Calculated properties

Formula & Space group & Case & Theory & Remark & Result \\
\hline
Nb3MoRu2 & P4/mmm & - & DFT-HSE06 & - & K$_0$ 251 GPa \\
Cu$_3$InTe$_4$ & P-4m2 & - & DFT-HSE06 & - & calculated bandgap 0.00 eV \\
Sc7Hf & Fm-3m & - & DFT-r2SCAN & - & Sc 3d partial density of states at the Fermi level per eV per Sc atom 1.26; Hf 5d partial density of states at the Fermi level per eV per Hf atom 1.59 \\
YRh$_4$In$_3$ & R-3m & - & DFT-r2SCAN & - & shear modulus 54.7 GPa; Young's modulus E 147 GPa; transverse contraction ratio 0.34; mass density 10.2 g/cm^3; bulk modulus 154 GPa; elastic anisotropy index Aᵁ 0.84 \\
Ti$_2$GaGe$_3$ & Amm2 & - & DFT-PBEsol & - & DOS within ~0.4 eV of E$_F$ 0.347 states/eV per atom \\
ordered BeSn$_{0.5}$Ge$_{0.5}$As$_2$ & I-4 & - & DFT-r2SCAN & - & largest linear electro-optic coefficient 1.48 pm/V; max. electro-optic FOM (n³r) 57.6 pm/V; largest electro-optic n³r normalised to the permittivity along the field 4.49 pm/V \\
cristobalite-type boron arsenate & I-4 & temperature: 300 & DFT-r2SCAN & - & r2SCAN Boltzmann-transport lattice thermal conductivity κ$_l$ along the best-conducting direction at 300 K 45.13 W/m·K; r2SCAN-BTE orientationally averaged lattice thermal conductivity at 300 K in the isotopically pure limit 42.71 W/m·K; τ$_{4ph}$⁻¹/τ$_{tot}$⁻¹ for heat-carrying modes (r2SCAN-BTE, T = 300 K) 10.3 %; phonon mean free path at 50% cumulative lattice thermal conductivity at 300 K (BTE, r2SCAN) 81.8 nm; aa component of the lattice thermal conductivity tensor at 300 K (BTE with r2SCAN force constants) 45.13 W/m·K; component of the lattice thermal conductivity tensor along b at 300 K (DFT-r2SCAN, BTE) 45.13 W/m·K \\
Sr2NiCuSn4 & Amm2 & - & DFT-r2SCAN & - & wavelength of the reflectance dip 620 nm; reflectivity at the dip 44 % \\
Ba5Nb4O15 & P-3m1 & - & DFT-r2SCAN & - & B/G 1.94; longitudinal sound velocity 5.75 km s⁻¹; shear-wave speed c$_s$ 3.18 km s⁻¹; mean acoustic wave velocity 3.54 km s⁻¹; Θ$_D$ 434 K; glass limit of κ$_{lat}$ 1.1 W/m·K \\
CsCrS2O8 & P-3 & - & DFT-HSE06 & doubtful: it includes the strain energy of another functional's geometry & E$_f$ -1.87 eV per atom \\
Rb2Li2TeSe & Imma & +1% uniaxial strain along [001] & PET-OMat-S (machine-learned potential) & - & average volume per atom 30.5 A^3/atom \\
ZrNiZn4 & Pmma & (201) surface, no spin & DFT-r2SCAN & - & surface formation energy 1.59 J/m2 \\
CuSi$_2$P$_3$ & Cc & point defect $\mathrm{As_{P}}$ (site 2 of 3), site fraction 1/18 & M06 & - & calculated largest energy gap near the Fermi level 1.835 eV; calculated occupied-unoccupied gap 1.835 eV \\
NaPTeO$_5$ & P-1 & - & DFT-r2SCAN & - & E$_f$ -1.94 eV per atom \\
SrMg$_{12}$ & I4/mmm & - & DFT-r2SCAN & - & average volume per atom 24.9 A^3/atom \\
Mg$_5$SiSb$_2$ & R-3m & temperature: 300, bands: hse06, carriers: electrons, doping: 19 & AMSET without the carriers' screening of phonons (r²SCAN's bands fitted to HSE06's, with spin-orbit coupling) & - & AMSET thermopower at n = 10¹⁹ cm⁻³ and T = 300 K -194 μV K⁻¹; maximum n-type power factor at 300 K (AMSET) 12.8 μW/(cm K²); AMSET power factor at 300 K and optimal electron doping along the most favourable axis 13.9 μW/(cm K²); best-to-worst-axis S²σ ratio at 300 K from AMSET, at the electron concentration that maximizes the best-axis S²σ 1.3; peak n-type ZT at 300 K with an assumed lattice thermal conductivity 0.29 \\
La$_4$Rh$_3$Pd & Pmm2 & - & DFT-r2SCAN & - & average volume per atom 24.0 A^3/atom \\
MgZr6Zn & P4/mmm & - & DFT-r2SCAN & - & unscreened free-electron (Drude) plasma energy 2.93 eV; energy of the lowest plasmon mode 15.97 eV; plasmonic figure of merit −ε′/ε″ at 633 nm 0.33; solar absorptance α$_s$ (opaque) 37 %; daylight transmission at 10 nm thickness 24 %; bandwidth of hyperbolic dispersion 0.00 eV \\
Cu2InAlTe4 & I-4 & (100) surface & DFT-r2SCAN & - & surface formation energy 0.61 J/m2 \\
CsRbMnBr$_4$ & P2$_1$/m & - & r²SCAN+U+rVV10 & - & principal component of the electric field gradient at the cesium site 2.44 ×10²¹ V/m²; EFG asymmetry parameter η at the Cs site 0.84; magnitude of C$_Q$(Cs) 0.203 MHz; highest Cs NQR frequency 0.040 MHz; principal component of the electric field gradient at the rubidium site -2.90 ×10²¹ V/m²; EFG asymmetry parameter η at the Rb site 0.67 \\
mercury indium selenide & I-4 & - & r²SCAN+rVV10 shifted to the HSE06 gap & - & calculated absorption onset relative to the band gap 0.04 eV; direct absorption onset at α = 10 μm⁻¹ 2.73 eV; absorption coefficient at 589 nm from direct transitions 5.8 per μm; ideal solar cell efficiency for a 0.5 μm thick absorber with direct absorption only 30.5 % \\
CdZn$_2$SeTe$_2$ & P3m1 & - & PET-MAD-S 1.6 (machine-learned potential) & - & K$_0$ 45 GPa \\
Zn$_{12}$As$_7$Te$_2$ & C2/m & (40-1)-oriented surface & DFT-PBEsol & - & surface formation energy 0.42 J/m2 \\
CsAg$_3$HfS$_4$ & P-43m & - & r²SCAN+rVV10 & - & m$_e$* (DOS) 0.34 m_e; effective density of states for electrons at T = 300 K 5e+18 per cm³; energy separation to the next conduction band 1.45 eV; hole effective mass m$_p$* 0.98 m_e; density of states effective mass of holes 2.4 m_e; effective density of states in the valence band at 300 K 9.5e+19 per cm³ \\
calcium dicarbide & I4/mmm & point defect $\mathrm{P_{C}}$ & r²SCAN with HSE06 band edges & - & (+/0) level relative to the valence band maximum 2.54 eV; donor ionization energy (+/0) 0.07 eV \\
vanadium(II) sulfide & P6$_3$/mmc & (11-20)-oriented surface, S-terminated, with V beneath & DFT-r2SCAN & - & energy of filled surface states above the top of the valence band 0.10 eV; energy separation of unfilled surface states below the conduction-band bottom 0.46 eV; mean in-plane tensile surface stress 0.6 N/m \\
V (110) on LaScO$_3$ (001) & - & - & r²SCAN+rVV10 & this method failed a lab check: a work of adhesion's change between two substrates & interfacial work of separation 2.52 J/m2; work of adhesion (capped at twice the metal surface energy) 2.52 J/m2; contact angle θ 98 ° \\
La$_8$CoRhIr$_2$ & P2/m & - & DFT-r2SCAN & - & La 5d partial density of states at the Fermi level per eV per La atom 0.75; La 4f partial density of states at the Fermi level per eV per La atom 0.072; Co 3d partial density of states at the Fermi level per eV per Co atom 0.25; Rh 4d partial density of states at the Fermi level per eV per Rh atom 0.091; Ir 5d partial density of states at the Fermi level per eV per Ir atom 0.11 \\
Co4InGe6 & I-42m & - & DFT-r2SCAN & - & wavelength of the reflectance dip 730 nm; reflectivity at the dip 44 % \\
ordered Ba$_{0.25}$Sr$_{0.75}$TiO$_3$ & I4mm & hole carriers & r²SCAN+SOC & - & maximum power factor divided by relaxation time at 300 K 18 ×10¹⁰ W/(m K² s); maximum power factor divided by relaxation time at 600 K 50 ×10¹⁰ W/(m K² s); maximum power factor divided by relaxation time at 900 K 73 ×10¹⁰ W/(m K² s) \\
BaSr$_2$CoF$_8$ & P2/m & - & r²SCAN+U & - & second-order elastic constant C$_{11}$ 93.4 GPa; second-order elastic constant C$_{12}$ 51.1 GPa; second-order elastic constant C$_{13}$ 52.2 GPa; second-order elastic constant C$_{22}$ 121 GPa; second-order elastic constant C$_{23}$ 51.7 GPa; second-order elastic constant C$_{33}$ 126 GPa \\
IrSb$_2$ & P2$_1$/c & - & r²SCAN+SOC & The undoped crystal's own electrons and holes change the coefficient by 10 μV/K or more up to 10¹⁸ per cm³ at 600 K and up to 10¹⁹ at 900 K, and the second set's often at heavier doping and lower temperature too. Those values hang on the gap, and on giving electrons and holes the same relaxation time. HSE06 gives these bands a gap of 0.81 eV & Seebeck coefficient α at 300 K without doping 403 μV K⁻¹; Seebeck coefficient α at 600 K without doping 192 μV K⁻¹; Seebeck coefficient α at 900 K without doping 116 μV K⁻¹ \\